Computed values

Au2 Cu1 Ni3 Sn6 (P-31m) / DFT (PBEsol) / cell volume 224.2 Å³ / number of atoms in the cell 12
Ga6 Mo1 Nb1 Zr8 (I-42m) / MACE-MPA-0 (machine-learned potential) / cell volume 607.9 Å³ / number of formula units Z 2 / volume per atom 19.00 Å³
Ir2 O5 Sr1 (P-1) / r2SCAN meta-GGA / cell volume (Z = 4) 454.1 Å³
LiAgMgSiS4 (Pc) / r²SCANh / cell volume 337.4 Å³ / number of formula units Z 2
SnC6Si (I-4) / PET-OMat-S (machine-learned potential) / cell volume 143.2 Å³ / number of atoms in the cell 16 / volume per atom 8.951 Å³
cubic RuSe2 / BLYP / cell volume (Z = 4) 230.5 Å³
BaMg2AsN (Cmcm) / r2SCAN meta-GGA / cell volume (Z = 4) 417.6 Å³
K2 Pm1 Se4 Tb1 (P2/m) / r²SCAN+rVV10 / cell volume 234.7 Å³ / number of atoms in the cell 8 / volume per atom 29.34 Å³